Simulation summary

Q: What does r²SCAN+rVV10 give for Li3TiS3Br in Amm2?
A: The unit cell volume is 273.9 Å³ and the number of atoms in the cell is 16.

Task: estimate the SG4 result for BeZn$_3$Te$_4$ in I-42m, no. 121.
Answer: cell volume V (16 atoms) 419.6 Å³

Task: estimate the DFT (r2SCAN) result for BaLaCuO$_4$ in I4mm, no. 107.
Answer: unit-cell volume (Z = 2) 196.2 Å³

Q: What does PET-OMAD-S (machine-learned potential) give for alpha-NaFeO2-type SrHfN$_2$?
A: The volume of the conventional unit cell (hexagonal axes) is 167.1 Å³ and the number of formula units Z is 3.

Q: What does SCAN+rVV10 give for GePbC$_3$ in R-3m, no. 166?
A: The unit-cell volume (hexagonal axes) is 398.0 Å³, the number of formula units Z is 6 and the volume per atom is 13.27 Å³.

Task: estimate the PBE+D3 result for B1 magnesium monoxide.
Answer: volume of the conventional unit cell 77.12 Å³ and number of atoms in the cell 8

Task: estimate the DFT (r2SCAN) result for PbTiO$_3$ (lead titanium oxide) in P2/c, no. 13.
Answer: cell volume 170.5 Å³ and number of atoms in the cell 10

Q: What does MACE-MPA-0 (machine-learned potential) give for Ca$_4$Ti$_3$O$_{10}$ in I4/mmm, no. 139?
A: The cell volume V (Z = 2) is 413.4 Å³.

Q: What does DFT (PBEsol) give for Co$_3$Pd$_4$ in R-3m, no. 166?
A: The unit cell volume (hexagonal axes, 21 atoms) is 272.6 Å³.

Task: estimate the MACE-MPA-0 (machine-learned potential) result for NaZnSb (sodium zinc antimonide) in P4/nmm, no. 129.
Answer: conventional cell volume (6 atoms) 152.0 Å³

Q: What does PBEsol+D3 give for Ba$_4$BiTe$_2$Br in I4/mmm, no. 139?
A: The volume of the unit cell (Z = 2) is 650.1 Å³ and the volume per atom is 40.63 Å³.

Q: What does r²SCAN+rVV10 give for Ag$_3$BrCl$_2$ in Cc, no. 9?
A: The volume of the conventional unit cell (24 atoms) is 549.8 Å³.

Q: What does PET-OMAD-S (machine-learned potential) give for Sc$_2$PSe in P4/mmm, no. 123?
A: The cell volume V is 75.17 Å³, the number of atoms in the cell is 4 and the volume per atom is 18.79 Å³.

Q: What does SevenNet-0 (machine-learned potential) give for V$_2$FePd$_5$ in I4/mmm, no. 139?
A: The volume of the unit cell is 231.3 Å³, the number of formula units Z is 2 and the volume per atom is 14.45 Å³.

Task: estimate the DFT (PBEsol) result for Y3GeTe2 in P-3m1.
Answer: cell volume 162.5 Å³, number of atoms in the cell 6 and volume per atom 27.08 Å³

Q: What does MACE-MPA-0 (machine-learned potential) give for Sr$_2$ZrFeO$_6$ in Fm-3m, no. 225?
A: The unit cell volume (40 atoms) is 528.9 Å³.

Task: estimate the r²SCAN+rVV10 result for TlBaLaCl$_6$ in P-6, no. 174.
Answer: unit cell volume (9 atoms) 243.4 Å³

Q: What does DFT (PBE) give for BiNbO$_4$ (bismuth orthoniobate) in Pnna, no. 52?
A: The volume of the unit cell (Z = 4) is 347.9 Å³.

Task: estimate the DFT (r2SCAN) result for YNi$_5$Si$_3$ in Pnma, no. 62.
Answer: unit cell volume 460.4 Å³ and number of formula units Z 4

Task: estimate the DFT (PBE) result for Pb$_3$HfSn$_2$O$_9$ in P4/mmm, no. 123.
Answer: cell volume (Z = 1) 212.1 Å³

Q: What does DFT (PBEsol) give for ZrGeO$_4$ (zirconium orthogermanate) in I4$_1$/a, no. 88?
A: The volume of the conventional unit cell (Z = 4) is 249.7 Å³.

Q: What does DFT (PBEsol) give for Ti5MoCu2 in I4/mmm?
A: The cell volume V (Z = 2) is 238.1 Å³.

Q: What does DFT (PBE) give for NbWSi$_4$ in C2/m, no. 12?
A: The volume of the unit cell is 170.5 Å³ and the number of atoms in the cell is 12.

Q: What does DFT (r2SCAN) give for RbN2 in Immm?
A: The conventional cell volume (6 atoms) is 130.0 Å³ and the volume per atom is 21.66 Å³.